{"compound": "AlBiO3", "space_group": "C2/m", "system": "-1% biaxial strain in the (001) plane", "method": "SevenNet-0 (machine-learned potential)", "wavenumber of the lowest-lying optical phonon at the Brillouin zone centre (negative if imaginary) [cm^-1]": 67.52}
{"compound": "CuAl2-type diiron boride", "system": "at 8 gigapascals", "method": "r2SCAN meta-GGA", "wavenumber of the lowest-lying optical phonon at the Brillouin zone centre (negative if imaginary) [cm^-1]": -118.6}
{"compound": "Ti3NbCN3", "space_group": "#123", "method": "DFT (PBEsol)", "wavenumber of the lowest-lying optical phonon at the Brillouin zone centre (negative if imaginary) [cm^-1]": 226.5}
{"compound": "Ru2Al3", "space_group": "#139", "system": "uniaxial [100] strain of -1%", "method": "HSE06 hybrid DFT", "wavenumber of the lowest-lying optical phonon at the Brillouin zone centre (negative if imaginary) [cm^-1]": 150.0}